Calculations on BiZn4Ag8 (space group I4/mmm, tetragonal) with DFT (r2SCAN) (remark: metallic, and in good metals electrons carry most of the heat) yield a bulk over shear modulus of 3.49, a longitudinal sound speed of 3.67 km/s, a transverse sound speed of 1.67 km/s, a mean sound speed of 1.88 km/s, a Debye temperature of 216 K and a minimum lattice thermal conductivity of 0.58 W/(m K).
With hybrid DFT (HSE06), we obtain for FrUP2O8 (space group P-3m1, trigonal) a sizes of the largest moments within atomic spheres (U) of 0.88 μB.
With r2SCAN+rVV10, we obtain for C16H10AgClN4O6 (space group P-1, triclinic) an elastic constant (C44) of 7.7 GPa, an elastic constant (C55) of 8.0 GPa, an elastic constant (C66) of 14.6 GPa, an elastic constant (C14) of -5.0 GPa, an elastic constant (C15) of 5.0 GPa and an elastic constant (C16) of -8.9 GPa.
With hybrid DFT (HSE06), we obtain for Au2Cr (space group Pnma, orthorhombic) (at 3 GPa) a volume of 16.8 Å³ per atom.